* orthorhombic Ba2GaBi3 (Pmm2, No. 25): r²SCAN+rVV10 hull distance 102 meV per atom, cohesive energy (E_coh) 3.23 eV/atom, total DOS at the Fermi energy 0.48 per eV per atom, bare linear specific-heat coefficient γb 6.78 mJ/(mol K²), calculated density 7.24 g/cc, SOC-corrected formation energy -0.711 eV/atom
* Hf6CoCu (I4/mmm): r2SCAN meta-GGA hull distance 51 meV per atom, cohesive energy (E_coh) 5.96 eV/atom, total DOS at the Fermi energy 0.64 per eV per atom, bare linear specific-heat coefficient γb 12.16 mJ/(mol K²), calculated density 12.89 g/cc, SOC-corrected formation energy -0.115 eV/atom
* trigonal BaLa2Te3 (P-3m1, No. 164): r²SCAN+rVV10 hull distance 15 meV per atom, cohesive energy (E_coh) 4.95 eV/atom, total DOS at the Fermi energy 0.47 per eV per atom, bare linear specific-heat coefficient γb 6.60 mJ/(mol K²), calculated density 6.07 g/cc, SOC-corrected formation energy -1.912 eV/atom
* A15 Nb3Pt (Pm-3n): r2SCAN meta-GGA hull distance 0.0 meV per atom, cohesive energy (E_coh) 6.70 eV/atom, total DOS at the Fermi energy 1.36 per eV per atom, bare linear specific-heat coefficient γb 12.80 mJ/(mol K²), calculated density 11.38 g/cc, SOC-corrected formation energy -0.467 eV/atom; vs experimental value: density = 11.5 g/cm³
* triclinic Pd3Pt2Au2 (P-1, No. 2): r2SCAN meta-GGA hull distance 63 meV per atom, cohesive energy (E_coh) 4.37 eV/atom, total DOS at the Fermi energy 1.23 per eV per atom, bare linear specific-heat coefficient γb 20.30 mJ/(mol K²), calculated density 16.64 g/cc, SOC-corrected formation energy -0.029 eV/atom
* orthorhombic Sc3Pt (Pnma, No. 62): r2SCAN meta-GGA hull distance 22 meV per atom, cohesive energy (E_coh) 5.20 eV/atom, total DOS at the Fermi energy 1.11 per eV per atom, bare linear specific-heat coefficient γb 10.48 mJ/(mol K²), calculated density 6.29 g/cc, SOC-corrected formation energy -0.765 eV/atom
* Y8CP3S4 (R-3m): r2SCAN meta-GGA hull distance 23 meV per atom, cohesive energy (E_coh) 5.89 eV/atom, total DOS at the Fermi energy 0.29 per eV per atom, bare linear specific-heat coefficient γb 11.0 mJ/(mol K²), calculated density 4.59 g/cc
* tetragonal Sr8Rh3IrO16 (I-4, No. 82): r2SCAN meta-GGA hull distance 0.0 meV per atom, cohesive energy (E_coh) 5.19 eV/atom, total DOS at the Fermi energy 0.33 per eV per atom, bare linear specific-heat coefficient γb 22.1 mJ/(mol K²), calculated density 6.28 g/cc, SOC-corrected formation energy -2.225 eV/atom
* Sr3CaGa (P42/mnm): r2SCAN meta-GGA hull distance 44 meV per atom, cohesive energy (E_coh) 2.24 eV/atom, total DOS at the Fermi energy 0.81 per eV per atom, bare linear specific-heat coefficient γb 9.60 mJ/(mol K²), calculated density 2.86 g/cc
* tetragonal Sc2CoPt9 (P4/mmm, No. 123): r2SCAN meta-GGA hull distance 14 meV per atom, cohesive energy (E_coh) 6.10 eV/atom, total DOS at the Fermi energy 0.72 per eV per atom, bare linear specific-heat coefficient γb 20.3 mJ/(mol K²), calculated density 17.18 g/cc, SOC-corrected formation energy -0.748 eV/atom
* tetragonal BaLaSb (I4/mmm, No. 139): r²SCAN+rVV10 hull distance 24 meV per atom, cohesive energy (E_coh) 4.17 eV/atom, total DOS at the Fermi energy 0.93 per eV per atom, bare linear specific-heat coefficient γb 6.57 mJ/(mol K²), calculated density 5.81 g/cc, SOC-corrected formation energy -1.087 eV/atom
* WNiRhPt3 (Cmcm): r2SCAN meta-GGA hull distance 92 meV per atom, cohesive energy (E_coh) 6.01 eV/atom, total DOS at the Fermi energy 0.73 per eV per atom, bare linear specific-heat coefficient γb 10.32 mJ/(mol K²), calculated density 17.91 g/cc, SOC-corrected formation energy -0.140 eV/atom